Calculated properties

We ran PBEsol+DMFT on Ag2InScTi2 (No. 107) and found that its coefficient of the T-linear term in the electronic heat capacity is 34.218 mJ/(mol K²).
When AlAs5In4 (No. 119) is calculated with DFT (PBEsol), the lowest zone-center optical phonon frequency (negative if imaginary) is 37.93 cm-1, the mean linear expansion coefficient α at 300 K is 3.968 ppm/K, the thermodynamic Grüneisen parameter γth at 300 K is 0.484, the isobaric heat capacity at 300 K is 235.2 J/(mol K) and the S(298.15 K) is 376.3 J/(mol K).
We ran PBEsol+DMFT on CoCr2Fe4Ru (No. 115) (superlattice period 1 + 1) and found that its coefficient of the T-linear term in the electronic heat capacity is 47.032 mJ/(mol K²).
When Fe4TiV (No. 216) is calculated with DFT (r2SCAN), the E above hull is 91 meV per atom, the cohesion energy is 4.75 eV per atom, the N(EF) is 1.18 per eV per atom, the unrenormalised electronic heat capacity coefficient is 16.74 mJ/(mol K²) and the density ρ is 6.88 g/cm3.
We ran PBEsol+DMFT on Al2C2NbZr3 (No. 164) (P-3m1 site ordering, fraction of unlike pairs = 17%) and found that its coefficient of the T-linear term in the electronic heat capacity is 5.936 mJ/(mol K²).
We ran DFT (r2SCAN) on AlBa2Ge3Zn4 (No. 115) and found that its E above hull is 31 meV per atom, its cohesion energy is 2.93 eV per atom, its N(EF) is 0.24 per eV per atom, its unrenormalised electronic heat capacity coefficient is 5.6 mJ/(mol K²) and its density ρ is 6.00 g/cm3.
When NbPdSi (No. 62) (-1.2% biaxial strain parallel to (010)) is calculated with PBEsol+DMFT, the coefficient of the T-linear term in the electronic heat capacity is 4.572 mJ/(mol K²).
When Al3Co2Ga (No. 224) is calculated with PBEsol+DMFT, the coefficient of the T-linear term in the electronic heat capacity is 12.672 mJ/(mol K²).
We ran DFT (r2SCAN) on AlB2Fe5Mn2 (No. 127) and found that its E above hull is 152 meV per atom, its cohesion energy is 4.69 eV per atom, its N(EF) is 0.18 per eV per atom, its unrenormalised electronic heat capacity coefficient is 4.2 mJ/(mol K²) and its density ρ is 6.98 g/cm3.
When Pd5Pt2Zn4 (No. 12) is calculated with DFT (r2SCAN), the E above hull is 62 meV per atom, the cohesion energy is 3.87 eV per atom, the N(EF) is 0.35 per eV per atom, the unrenormalised electronic heat capacity coefficient is 9.0 mJ/(mol K²), the density ρ is 12.42 g/cm3 and the SOC-corrected formation energy is -0.432 eV per atom.
When CoNi3 (No. 139) is calculated with PBEsol+DMFT, the coefficient of the T-linear term in the electronic heat capacity is 96.88 mJ/(mol K²).
We ran a learned potential, harmonic, at constant volume, on a structure that the potential relaxed and DFT didn't on Na3LiBe2F8 (C2/c) (element: Na) and found that its MLIP harmonic CV(298 K) is 273 J/(mol K).
When Ca4Ge4O20Ti3Zr (No. 2) is calculated with r2SCAN, harmonic, at constant volume, the CV(298 K) from r2SCAN harmonic phonons is 598 J/(mol K).
When CuGeNiRh (No. 216) is calculated with DFT (r2SCAN), the E above hull is 79 meV per atom, the cohesion energy is 4.71 eV per atom, the N(EF) is 0.65 per eV per atom, the unrenormalised electronic heat capacity coefficient is 6.12 mJ/(mol K²) and the density ρ is 10.03 g/cm3.
We ran DFT (r2SCAN) on Al21Pd8 (No. 88) and found that its E above hull is 0.0 meV per atom, its cohesion energy is 4.29 eV per atom, its N(EF) is 0.23 per eV per atom, its unrenormalised electronic heat capacity coefficient is 16.0 mJ/(mol K²) and its density ρ is 5.23 g/cm3.
We ran DFT (r2SCAN) on BaLa2S5Zn (No. 140) and found that its heat capacity at constant volume (50 K) is 75.6 J/(mol K), its heat capacity at constant volume (100 K) is 146.7 J/(mol K), its heat capacity at constant volume (200 K) is 196.2 J/(mol K), its heat capacity at constant volume (298 K) is 210.6 J/(mol K), its heat capacity at constant volume (600 K) is 220.5 J/(mol K) and its heat capacity at constant volume (1000 K) is 223.2 J/(mol K).
When A-site-ordered perovskite Cu3Fe4HoO12 (No. 204) is calculated with r2SCAN+U, the 50 K vibrational entropy is 22 J/(mol K), the 100 K vibrational entropy is 82 J/(mol K), the 200 K vibrational entropy is 232 J/(mol K), the 298 K vibrational entropy is 368 J/(mol K), the 600 K vibrational entropy is 668 J/(mol K) and the 1000 K vibrational entropy is 910 J/(mol K).
We ran DFT (PBEsol) on GeMgNP (No. 24) and found that its mean linear expansion coefficient α at 300 K is 4.319 ppm/K, its thermodynamic Grüneisen parameter γth at 300 K is 0.530, its isobaric heat capacity at 300 K is 81.16 J/(mol K) and its S(298.15 K) is 86.28 J/(mol K).
We ran DFT (r2SCAN) on Au9In13Sr4 (No. 187) and found that its E above hull is 0.0 meV per atom, its cohesion energy is 3.22 eV per atom, its N(EF) is 0.41 per eV per atom, its unrenormalised electronic heat capacity coefficient is 25.0 mJ/(mol K²), its density ρ is 9.54 g/cm3 and its SOC-corrected formation energy is -0.568 eV per atom.
We ran PBEsol+DMFT on Ba2Ni2SnSbGe4 (Amm2) (on the lattice of Ba2Pt2SnSbGe4) and found that its coefficient of the T-linear term in the electronic heat capacity is 10.80 mJ/(mol K²).
When post-perovskite CaO3Rh is calculated with PBEsol+DMFT, the coefficient of the T-linear term in the electronic heat capacity is 18.330 mJ/(mol K²).
We ran a learned potential, harmonic, at constant volume, without any electrons' part, on a structure that the potential relaxed and DFT didn't on NiPt7Si4 (P-43m) and found that its MLIP harmonic CV(298 K) is 271 J/(mol K).
When LaMgPtGe2 (I-4m2) is calculated with DFT (r2SCAN), the E above hull is 0.0 meV per atom, the cohesion energy is 4.71 eV per atom, the N(EF) is 0.26 per eV per atom, the unrenormalised electronic heat capacity coefficient is 3.05 mJ/(mol K²), the density ρ is 8.35 g/cm3 and the SOC-corrected formation energy is -0.883 eV per atom.
Measurements on Al3Ni5 (Cmmm) find a density of 6.7 g/cm³. When Al3Ni5 (No. 55) is calculated with DFT (r2SCAN), the E above hull is 0.0 meV per atom, the cohesion energy is 4.81 eV per atom, the N(EF) is 0.51 per eV per atom, the unrenormalised electronic heat capacity coefficient is 9.52 mJ/(mol K²) and the density ρ is 6.85 g/cm3.